Computed values

Within MACE-MPA-0 (machine-learned potential), tetragonal CrWVO₆ (P4̄2₁m) is found to have a cell volume of 200.9 Å³, a number of atoms in the cell of 18 and a volume per atom of 11.16 Å³.

Within r²SCAN+rVV10, monoclinic Cs₂RbBi₂ (C2/c) is found to have a cell volume (Z = 4) of 981.6 Å³.

tetragonal LaRu₂SiAs (I4mm) was studied in HISS+SOC, where its cell volume equals 177.6 Å³ and its number of formula units Z equals 2.

Within revPBE, orthorhombic Fe₂SiO₄ (Pnma) is found to have a cell volume of 316.4 Å³, a number of formula units Z of 4 and a volume per atom of 11.30 Å³.

Within DFT-PBEsol, hexagonal Sc₆RuP₂ (P6̄2m) is found to have a cell volume of 167.2 Å³ and a number of atoms in the cell of 9.

Within DFT-PBE, tetragonal RuNi₆Al (P4/mmm) is found to have a cell volume of 92.58 Å³ and a number of formula units Z of 1.

trigonal Cd₅MgSe₄Te₂ (P3m1) was studied in PET-OMat-S+D3(BJ) (machine-learned potential), where its cell volume equals 361.7 Å³ and its number of formula units Z equals 1.

Within DFT-PBE, rhombohedral InGaO₃ (R3c) is found to have a cell volume (hexagonal axes, 30 atoms) of 345.5 Å³.

Within PET-OMat-S (machine-learned potential), monoclinic InGaAl₂Sb₂As₂ (Pm) is found to have a cell volume of 226.2 Å³ and a number of formula units Z of 1.

Within r²SCAN+rVV10, Sc3Te2S2 (C2/m) is found to have a cell volume of 329.4 Å³ and a number of atoms in the cell of 14.

Within DFT-PBEsol, rhombohedral PbCd₄Se₅ (R3m) is found to have a cell volume (hexagonal axes, 30 atoms) of 901.7 Å³.

rhombohedral ordered InSe₀.₇₅S₀.₂₅ (R3m) was studied in r²SCAN+rVV10, where its cell volume (hexagonal axes, 48 atoms) equals 1377 Å³.